Bi2S3 in P21/m by DFT (r2SCAN) -> cell volume V 292.6 Å³, number of atoms in the cell 10
SrMnN2 in P21/c by DFT (r2SCAN) -> cell volume V (Z = 4) 230.9 Å³
Pd8Bi2As in C2/m by DFT (r2SCAN) -> cell volume V (Z = 2) 376.4 Å³
rutile GeO₂ by revTPSS -> cell volume V 56.33 Å³, number of formula units Z 2
rhombohedral MgHfN₂ in R3̄m, no. 166 by DFT (r2SCAN) -> cell volume V (hexagonal axes, 12 atoms) 134.5 Å³, volume per atom 11.21 Å³
AlB2-type TaB₂ by TM -> cell volume V 27.17 Å³, number of atoms in the cell 3
cubic Cs₆OTe₂ in Fm3̄m, no. 225 by SevenNet-l3i5 (machine-learned potential) -> cell volume V 1566 Å³, number of formula units Z 4
RuAl4 in P-6m2 by DFT (r2SCAN) -> cell volume V (10 atoms) 152.3 Å³